MgCdHgSe3 (Cm) was studied in DFT (PBEsol), where its unit-cell volume equals 331.9 Å³, its number of atoms in the cell equals 12 and its volume per atom equals 27.66 Å³.

Zn7Al (Fm-3m) was studied in DFT (PBEsol), where its conventional cell volume (32 atoms) equals 462.5 Å³ and its volume per atom equals 14.45 Å³.

Ir2Cu2Pd (C2/m) was studied in DFT (r2SCAN), where its conventional cell volume (10 atoms) equals 134.3 Å³.

Within PBE+D3(BJ), InGa3SeS3 (P3m1) is found to have a cell volume V of 187.1 Å³, a number of formula units Z of 1 and a volume per atom of 23.39 Å³.

zincblende scandium(III) nitride was studied in SevenNet-0 (machine-learned potential), where its conventional cell volume equals 117.5 Å³ and its number of formula units Z equals 4.

magnesium gallium selenide (MgGa2Se4) (P-42m) was studied in HISS, where its volume of the conventional unit cell (7 atoms) equals 176.1 Å³.

Within DFT (PBEsol), ScTiNi2 (P4/mmm) is found to have a unit cell volume of 57.09 Å³ and a number of atoms in the cell of 4.

Ta2Mn2Ir2GaAl (P-4m2) was studied in DFT (r2SCAN), where its unit-cell volume equals 112.5 Å³ and its number of formula units Z equals 1.

orthorhombic platinum monosilicide was studied in DFT-LDA, where its unit cell volume equals 118.1 Å³ and its number of atoms in the cell equals 8.

TaMoAuAl5 (Pmm2) was studied in hybrid DFT (HSE06), where its cell volume (Z = 1) equals 124.1 Å³ and its volume per atom equals 15.52 Å³.

ScSeBr (Pmmn) was studied in HSE06+D3, where its cell volume equals 152.8 Å³, its number of formula units Z equals 2 and its volume per atom equals 25.46 Å³.

TiNb5 (Cmmm) was studied in DFT (r2SCAN), where its cell volume V (Z = 2) equals 214.1 Å³.

CaGe4O9 (P321) was studied in hybrid DFT (HSE06), where its conventional cell volume (Z = 3) equals 517.4 Å³.

Within PET-MAD-S 1.6 (machine-learned potential), Cs2RbLaF6 (Fm-3m) is found to have a conventional cell volume (40 atoms) of 971.7 Å³.

Mg2SnTiO6 (P4/mmm) was studied in DFT (PBE), where its unit cell volume equals 121.7 Å³ and its number of atoms in the cell equals 10.

Within hybrid DFT (HSE06), AlInGaBSb2As2 (Pm) is found to have a unit cell volume (8 atoms) of 194.8 Å³.

Within HSEsol, hexaboron monoxide (B6O) (R-3m) is found to have a cell volume (hexagonal axes) of 302.0 Å³ and a number of formula units Z of 6.

Within DFT (r2SCAN), rubidium bisulfide (RbHS) (P4/nmm) is found to have a unit cell volume of 142.2 Å³, a number of formula units Z of 2 and a volume per atom of 23.70 Å³.

HfTi2CN2 (P3m1) was studied in DFT (PBEsol), where its unit cell volume (6 atoms) equals 61.57 Å³.

GeCdS2 (P4/mmm) was studied in DFT-LDA, where its cell volume equals 75.81 Å³ and its number of atoms in the cell equals 4.

ScMoC2 (R-3m) was studied in DFT (r2SCAN), where its volume of the unit cell (hexagonal axes, Z = 3) equals 133.1 Å³.

Within DFT (PBE), BaZnO2 (P3121) is found to have a cell volume V (Z = 3) of 207.1 Å³.

K2Ba3Fe8Co2As10 (C2/m) was studied in DFT (r2SCAN), where its cell volume V equals 1059 Å³ and its number of atoms in the cell equals 50.

Within PET-MAD-S 1.6 (machine-learned potential), BaBi2N2 (I4/mmm) is found to have a conventional cell volume of 230.6 Å³ and a number of formula units Z of 2.

(POCl3)2(Cl2) (P-1) was studied in PBE+D3, where its unit cell volume equals 323.3 Å³ and its number of formula units Z equals 1.

ordered Cd0.5Hg0.5Se0.5Te0.5 (I-4m2) was studied in Stillinger-Weber (force field), where its volume of the conventional unit cell (32 atoms) equals 984.9 Å³ and its volume per atom equals 30.78 Å³.

Within DFT (PBEsol), ordered InP0.2As0.2Sb0.6 (Imm2) is found to have a unit cell volume (20 atoms) of 626.1 Å³.

Within r2SCAN+rVV10, SrMgCdBr6 (P-31c) is found to have a volume of the unit cell of 550.3 Å³, a number of formula units Z of 2 and a volume per atom of 30.57 Å³.

Within SCAN, LiLuNiSi (F-43m) is found to have a unit cell volume (Z = 4) of 223.5 Å³.

Within r2SCAN+rVV10, HfSi4C3Ge2 (Imm2) is found to have a conventional cell volume of 291.0 Å³ and a number of formula units Z of 2.

Within r2SCAN+rVV10, NaMo3S3 (P6_3/m) is found to have a cell volume of 263.5 Å³ and a number of formula units Z of 2.

CrO3 (Pnma) was studied in r2SCAN+rVV10, where its volume of the unit cell equals 216.8 Å³ and its number of formula units Z equals 4.